Calculated properties

crystal & symmetry & case & method & remark & result \\
\hline
BiTeSe & C2/m & holes & r2SCAN+SOC & The undoped crystal's own electrons and holes change the coefficient by 10 μV/K or more up to 10¹⁹ per cm³ at 300 K, up to 10²⁰ at 600 K and up to 10²⁰ at 900 K, and the second set's often at heavier doping and lower temperature too. Those values, of which some even have their sign reversed, hang on the gap, and on giving electrons and holes the same relaxation time. r2SCAN usually makes a gap too narrow. HSE06 gives these bands a gap of 0.04 eV & highest power factor over relaxation time (300 K) 28 ×10¹⁰ W/(m K² s); highest power factor over relaxation time (600 K) 57 ×10¹⁰ W/(m K² s); highest power factor over relaxation time (900 K) 74 ×10¹⁰ W/(m K² s) \\
orthorhombic BiGaS$_3$ (bismuth gallium sulfide) & Ama2, no. 40 & electrons & r2SCAN+SOC & - & highest power factor over relaxation time (with a coefficient of at least 100 microvolt per K, 300 K) 2.9 ×10¹⁰ W/(m K² s) \\
monoclinic silver(I) sulfite & P2$_1$/c, no. 14 & electrons & r2SCAN+SOC & - & highest power factor over relaxation time (300 K) 14 ×10¹⁰ W/(m K² s); highest power factor over relaxation time (600 K) 26 ×10¹⁰ W/(m K² s); highest power factor over relaxation time (900 K) 32 ×10¹⁰ W/(m K² s) \\
rhombohedral RbErS$_2$ (rubidium erbium sulfide) & R$\bar{3}$m, no. 166 & electrons & hybrid DFT (HSE06) & - & highest power factor over relaxation time (300 K) 12 ×10¹⁰ W/(m K² s); highest power factor over relaxation time (600 K) 33 ×10¹⁰ W/(m K² s); highest power factor over relaxation time (900 K) 60 ×10¹⁰ W/(m K² s) \\
monoclinic Sr$_3$Ga$_2$As$_4$ (strontium gallium arsenide) & C2/c, no. 15 & holes & r2SCAN+SOC & - & highest power factor over relaxation time (300 K) 2.7 ×10¹⁰ W/(m K² s); highest power factor over relaxation time (600 K) 7.2 ×10¹⁰ W/(m K² s); highest power factor over relaxation time (900 K) 13 ×10¹⁰ W/(m K² s) \\
ZnP4 & P41212 & holes & HSE06+SOC & - & highest power factor over relaxation time (300 K) 31 ×10¹⁰ W/(m K² s); highest power factor over relaxation time (600 K) 57 ×10¹⁰ W/(m K² s); highest power factor over relaxation time (900 K) 73 ×10¹⁰ W/(m K² s) \\
SrZnSbF & P4/nmm & holes & HSE06+SOC & - & highest power factor over relaxation time (with a coefficient of at least 100 microvolt per K, 300 K) 5.8 ×10¹⁰ W/(m K² s) \\
chalcopyrite CuBSe2 & I-42d & holes & r2SCAN+SOC & - & highest power factor over relaxation time (with a coefficient of at least 100 microvolt per K, 300 K) 6.7 ×10¹⁰ W/(m K² s) \\
perovskite sodium trifluorozincate & - & holes & r2SCAN+SOC & - & highest power factor over relaxation time (300 K) 37 ×10¹⁰ W/(m K² s); highest power factor over relaxation time (600 K) 63 ×10¹⁰ W/(m K² s); highest power factor over relaxation time (900 K) 78 ×10¹⁰ W/(m K² s) \\
orthorhombic silicon(IV) oxide & Cmc2$_1$, no. 36 & holes & r2SCAN+SOC & The holes are so heavy that they may hop rather than move in bands, which the calculation assumes & highest power factor over relaxation time (300 K) 5.1 ×10¹⁰ W/(m K² s); highest power factor over relaxation time (600 K) 6.4 ×10¹⁰ W/(m K² s); highest power factor over relaxation time (900 K) 7.1 ×10¹⁰ W/(m K² s) \\
triclinic Sr$_2$MoO$_5$ (strontium molybdenum oxide) & P1, no. 1 & holes & HSE06+SOC & The holes are so heavy that they may hop rather than move in bands, which the calculation assumes & highest power factor over relaxation time (300 K) 7.7 ×10¹⁰ W/(m K² s); highest power factor over relaxation time (600 K) 7.2 ×10¹⁰ W/(m K² s); highest power factor over relaxation time (900 K) 6.6 ×10¹⁰ W/(m K² s) \\
R-diniobium pentoxide & C2/m, no. 12 & holes & HSE06+SOC & - & highest power factor over relaxation time (300 K) 14 ×10¹⁰ W/(m K² s); highest power factor over relaxation time (600 K) 37 ×10¹⁰ W/(m K² s); highest power factor over relaxation time (900 K) 53 ×10¹⁰ W/(m K² s) \\
rhombohedral MgGa$_2$Se$_2$S$_2$ & R$\bar{3}$m, no. 166 & electrons & r2SCAN+SOC & - & highest power factor over relaxation time (with a coefficient of at least 100 microvolt per K, 300 K) 1.9 ×10¹⁰ W/(m K² s); highest power factor over relaxation time (with a coefficient of at least 100 microvolt per K, 600 K) 5.9 ×10¹⁰ W/(m K² s) \\
monoclinic InSb$_3$S$_6$ & P2$_1$/m, no. 11 & holes & HSE06+SOC & - & highest power factor over relaxation time (300 K) 12 ×10¹⁰ W/(m K² s); highest power factor over relaxation time (600 K) 21 ×10¹⁰ W/(m K² s); highest power factor over relaxation time (900 K) 28 ×10¹⁰ W/(m K² s) \\
rhombohedral ZnGa$_4$As$_4$S & R3m, no. 160 & holes & HSE06+SOC & - & highest power factor over relaxation time (with a coefficient of at least 100 microvolt per K, 300 K) 2.4 ×10¹⁰ W/(m K² s); highest power factor over relaxation time (with a coefficient of at least 100 microvolt per K, 600 K) 8.5 ×10¹⁰ W/(m K² s); highest power factor over relaxation time (with a coefficient of at least 100 microvolt per K, 900 K) 17 ×10¹⁰ W/(m K² s) \\
hexagonal LiBaAs (lithium barium arsenide) & P$\bar{6}$m2, no. 187 & electrons & r2SCAN+SOC & The undoped crystal's own electrons and holes change the coefficient by 10 μV/K or more up to 10¹⁸ per cm³ at 900 K, and the second set's often at heavier doping and lower temperature too. Those values hang on the gap, and on giving electrons and holes the same relaxation time. r2SCAN usually makes a gap too narrow. HSE06 gives these bands a gap of 1.20 eV & highest power factor over relaxation time (with a coefficient of at least 100 microvolt per K, 300 K) 3.0 ×10¹⁰ W/(m K² s) \\
HfS3 & P21/m & electrons & HSE06+SOC & - & highest power factor over relaxation time (300 K) 8.2 ×10¹⁰ W/(m K² s); highest power factor over relaxation time (600 K) 16 ×10¹⁰ W/(m K² s); highest power factor over relaxation time (900 K) 32 ×10¹⁰ W/(m K² s) \\
tetragonal Ag$_2$ZnSiTe$_4$ & I$\bar{4}$2m, no. 121 & holes & HSE06+SOC & - & highest power factor over relaxation time (with a coefficient of at least 100 microvolt per K, 300 K) 3.8 ×10¹⁰ W/(m K² s); highest power factor over relaxation time (with a coefficient of at least 100 microvolt per K, 600 K) 25 ×10¹⁰ W/(m K² s) \\
SrSbSe2F & P4/nmm & electrons & r2SCAN+SOC & The undoped crystal's own electrons and holes change the coefficient by 10 μV/K or more up to 10¹⁹ per cm³ at 300 K, up to 10²⁰ at 600 K and up to 10²⁰ at 900 K, and the second set's often at heavier doping and lower temperature too. Those values, of which some even have their sign reversed, hang on the gap, and on giving electrons and holes the same relaxation time. r2SCAN usually makes a gap too narrow. HSE06 gives these bands a gap of 0.06 eV & highest power factor over relaxation time (300 K) 39 ×10¹⁰ W/(m K² s); highest power factor over relaxation time (600 K) 130 ×10¹⁰ W/(m K² s); highest power factor over relaxation time (900 K) 220 ×10¹⁰ W/(m K² s) \\
triclinic ZnAuF$_5$ (zinc gold fluoride) & P$\bar{1}$, no. 2 & electrons & HSE06+SOC & - & highest power factor over relaxation time (300 K) 11 ×10¹⁰ W/(m K² s); highest power factor over relaxation time (600 K) 21 ×10¹⁰ W/(m K² s); highest power factor over relaxation time (900 K) 22 ×10¹⁰ W/(m K² s) \\
rhombohedral lanthanum sesquioxide & R$\bar{3}$c, no. 167 & electrons & HSE06+SOC & - & highest power factor over relaxation time (300 K) 4.7 ×10¹⁰ W/(m K² s); highest power factor over relaxation time (600 K) 15 ×10¹⁰ W/(m K² s); highest power factor over relaxation time (900 K) 30 ×10¹⁰ W/(m K² s) \\
monoclinic C$_{16}$H$_{16}$CdO$_{10}$S & C2, no. 5 & holes & HSE06+SOC & The holes are so heavy that they may hop rather than move in bands, which the calculation assumes & highest power factor over relaxation time (300 K) 4.1 ×10¹⁰ W/(m K² s); highest power factor over relaxation time (600 K) 3.7 ×10¹⁰ W/(m K² s); highest power factor over relaxation time (900 K) 3.0 ×10¹⁰ W/(m K² s) \\
trigonal Ba$_3$HfTi$_2$O$_9$ (barium hafnium titanium oxide) & P$\bar{3}$m1, no. 164 & holes & HSE06+SOC & - & highest power factor over relaxation time (300 K) 37 ×10¹⁰ W/(m K² s); highest power factor over relaxation time (600 K) 62 ×10¹⁰ W/(m K² s); highest power factor over relaxation time (900 K) 76 ×10¹⁰ W/(m K² s) \\